Calculated properties

* Mg₃Pd₂Zn₇ (R-3m, #166): r2SCAN meta-GGA Pd-4d N(EF) per eV per Pd atom 0.21, Zn-3d N(EF) per eV per Zn atom 0.007
* HfLaPd₂ (P4/mmm, #123): r2SCAN meta-GGA La-5d N(EF) per eV per La atom 1.04, La-4f N(EF) per eV per La atom 0.12, Hf-5d N(EF) per eV per Hf atom 0.79, Pd-4d N(EF) per eV per Pd atom 0.17